First-principles data

At the r2SCAN level, MgRhSi [Pnma] shows an interband ε2 (0.5 eV) of 49, an interband ε2 (0.75 eV) of 33, an interband ε2 (1 eV) of 18, an interband ε2 (1.25 eV) of 21, an interband ε2 (1.5 eV) of 28 and an interband ε2 (2 eV) of 17.